We ran r2SCAN meta-GGA on Nb5Ge2Sb (I4/mcm) and found that its states at the Fermi level per eV per atom of its element (Nb 4d) is 0.74, its states at the Fermi level per eV per atom of its element (Ge 4s) is 0.005, its states at the Fermi level per eV per atom of its element (Ge 4p) is 0.10, its states at the Fermi level per eV per atom of its element (Sb 5s) is 0.010 and its states at the Fermi level per eV per atom of its element (Sb 5p) is 0.068.
When tetragonal PtPd2Ni (P4/mmm) is calculated with r2SCAN meta-GGA, the states at the Fermi level per eV per atom of its element (Ni 3d) is 0.88, the states at the Fermi level per eV per atom of its element (Pd 4d) is 0.62 and the states at the Fermi level per eV per atom of its element (Pt 5d) is 0.68.
When tetragonal Mn3Er2Si5 (P4/mnc) is calculated with r2SCAN meta-GGA, the states at the Fermi level per eV per atom of its element (Er 5d) is 0.39, the states at the Fermi level per eV per atom of its element (Mn 3d) is 0.75 and the states at the Fermi level per eV per atom of its element (Si 3p) is 0.14.
When tetragonal ZnIrZr4 (I422) is calculated with r2SCAN meta-GGA, the states at the Fermi level per eV per atom of its element (Zr 4d) is 1.08, the states at the Fermi level per eV per atom of its element (Ir 5d) is 0.32 and the states at the Fermi level per eV per atom of its element (Zn 3d) is 0.025.